Calculated properties

According to r2SCAN+U, Tl2BaWF8 (No. 2) has a volume of the conventional unit cell of 227.0 Å³, a number of formula units Z of 1 and a volume per atom of 18.92 Å³.
At the PBEsol level, La2GaAlO6 (No. 123) shows a unit-cell volume (10 atoms) of 111.4 Å³ and a volume per atom of 11.14 Å³.
According to PBEsol, Li2Mg2NP (No. 160) has a unit-cell volume (hexagonal axes) of 249.2 Å³ and a number of formula units Z of 3.
At the rev-vdW-DF2 level, Mg3GeO4 (Cm) shows a unit cell volume (16 atoms) of 173.8 Å³.
At the PBE+U level, NaVNbO4 (C2) shows a volume of the unit cell of 728.6 Å³ and a number of atoms in the cell of 56.
At the HSE06 level, Li2Ba2SbBi (No. 187) shows a volume of the conventional unit cell of 195.0 Å³ and a number of atoms in the cell of 6.
At the MACE-MPA-0 (machine-learned potential) level, Fe5Ni3Pt2 (No. 166) shows a cell volume V (hexagonal axes) of 389.2 Å³, a number of atoms in the cell of 30 and a volume per atom of 12.97 Å³.
According to HSE03, LaTaNbRu3 (I4/mmm) has a unit cell volume of 427.8 Å³ and a number of formula units Z of 4.